DFT results

Q: What does r2SCAN meta-GGA give for orthorhombic LaFe2Ni3 intermetallic in Cmmm, #65?
A: The volume of the conventional unit cell (Z = 2) is 179.3 Å³.

Task: estimate the DFT (PBEsol) result for trigonal Ge3Si in P3m1, #156.
Answer: unit-cell volume 177.3 Å³ and number of formula units Z 2

Task: estimate the r2SCAN meta-GGA result for monoclinic rubidium zinc chloride RbZnCl3 in P2_1, #4.
Answer: unit cell volume (Z = 2) 329.6 Å³

Task: estimate the r2SCAN meta-GGA result for O3-LiCrO2.
Answer: unit-cell volume (hexagonal axes, 12 atoms) 104.0 Å³

Q: What does DFT (PBEsol) give for tetragonal tantalum molybdenum nitride TaMoN in P4/nmm, #129?
A: The unit-cell volume (6 atoms) is 72.84 Å³.

Task: estimate the r2SCAN+rVV10 result for Tl4Y3US8 in R-3m.
Answer: unit cell volume (hexagonal axes) 1255 Å³ and number of atoms in the cell 48

Q: What does DFT (PBEsol) give for cubic silver manganese fluoride AgMnF3 in Pm-3m, #221?
A: The unit-cell volume (5 atoms) is 68.17 Å³ and the volume per atom is 13.63 Å³.

Task: estimate the DFT (PBE) result for rhombohedral strontium calcium oxide SrCa3O4 in R-3m, #166.
Answer: unit cell volume (hexagonal axes) 358.9 Å³ and number of formula units Z 3

Task: estimate the GFN1-xTB (tight binding) result for rhombohedral Sn4GeSi3 in R3m, #160.
Answer: unit cell volume (hexagonal axes) 667.3 Å³ and number of formula units Z 3

Q: What does DFT (PBEsol) give for CsTlCl3 in Pm-3m?
A: The cell volume V is 164.6 Å³ and the number of atoms in the cell is 5.

Q: What does LAK give for spinel CoCr2O4 in Fd-3m?
A: The unit cell volume is 594.7 Å³ and the number of atoms in the cell is 56.

Q: What does r2SCAN+U give for orthorhombic lithium titanium fluoride LiTiF4 in Cmmm, #65?
A: The unit cell volume is 133.4 Å³ and the number of atoms in the cell is 12.